DFT results

- NaPaTiO5 in C2/c: r²SCAN field gradient Vzz (Na) -1.85 ×10²¹ V/m², field gradient's asymmetry (Na) 0.48, quadrupole coupling size (Na) 4.65 MHz, highest NQR line (Na) 2.41 MHz, field gradient Vzz (Pa) -14.9 ×10²¹ V/m², field gradient's asymmetry (Pa) 0.92
- cubic Co2VGe in Fm-3m, cubic: r²SCAN electrons per atom (filled shells, Co 3d) 7.9, band centre from the Fermi level (filled shells, Co 3d) -2.75 eV, electrons per atom (filled shells, V 3d) 4.0, band centre from the Fermi level (filled shells, V 3d) -2.60 eV, electrons per atom (filled shells, Ge 4s) 1.4, band centre from the Fermi level (filled shells, Ge 4s) -10.71 eV
- orthorhombic Ba3Mg2In9 in Immm, orthorhombic: r²SCAN field gradient Vzz (Mg) 0.28 ×10²¹ V/m², field gradient's asymmetry (Mg) 0.55, quadrupole coupling size (Mg) 1.37 MHz, highest NQR line (Mg) 0.390 MHz
- tetragonal W2CuAl5 in P4/mmm, tetragonal: r²SCAN shear modulus 118 GPa, Young's modulus 286 GPa, Poisson ratio 0.22, density 8.12 g/cm³, hydrostatic bulk modulus 168 GPa, universal anisotropy index 0.54
- monoclinic InGeF3 in P21, monoclinic: r2SCAN+rVV10 volume 17.9 Å³/atom
- a-Hf0.7Sc0.3O1.85–4H-SiC interface: r²SCAN (remark: a learned potential made the glass) insulator density 7.627 g/cm³, insulator's optical permittivity 4.119
- orthorhombic Ca3B7C11 in Amm2, orthorhombic: r²SCAN volume 11.6 Å³/atom
- a-Hf0.82Lu0.18O0.764N0.764: r2SCAN+rVV10 (remark: a learned potential made the glass) mean Born charge (Hf) 4.81 e, mean Born charge (Lu) 3.78 e, mean Born charge (N) -3.33 e, mean Born charge (O) -2.72 e